Calculated properties

Na3As-type Rb3Sb
functional: PBEsol
unit-cell volume: 381.2 Å³
number of atoms in the cell: 8
volume per atom: 47.65 Å³

Hf2VC3 in Immm
functional: PBEsol
unit-cell volume (12 atoms): 134.2 Å³

Al4NP2Sb in Amm2
functional: PBEsol
unit-cell volume (Z = 2): 306.2 Å³

Cu9Cd2Ge in P4/mmm
functional: WC
unit-cell volume: 156.1 Å³
number of formula units Z: 1

CrB-type CaSi
functional: PBE
unit-cell volume (Z = 4): 190.4 Å³
volume per atom: 23.80 Å³

Pd2PtAl in P4/mmm
functional: r2SCAN
unit-cell volume (4 atoms): 58.38 Å³

CaLa4HgSe8 in I-4
functional: PET-MAD-S 1.6 (machine-learned potential)
unit-cell volume (Z = 2): 748.4 Å³

MnRh2Ga in Fm-3m
functional: r2SCAN
unit-cell volume: 218.2 Å³
number of formula units Z: 4

K2S in Fm-3m
functional: r2SCAN+rVV10
unit-cell volume: 398.4 Å³
number of formula units Z: 4

BaRhSeO6 in P312
functional: optPBE-vdW
unit-cell volume: 133.0 Å³
number of atoms in the cell: 9
volume per atom: 14.78 Å³

Sn5Pb4Si in R3m
functional: HISS
unit-cell volume (hexagonal axes): 1054 Å³
number of formula units Z: 3
volume per atom: 35.12 Å³

Al2InGaP3As in Cm
functional: PBE
unit-cell volume: 365.0 Å³
number of formula units Z: 2